Simulation summary

DFT-r2SCAN gives BaAuIn2Sn intermetallic (Imm2) an average net Bader charge per Ba atom of 1.29 e, an average net Bader charge per Au atom of -1.12 e, an average net Bader charge per In atom of -0.03 e and an average net Bader charge per Sn atom of -0.11 e.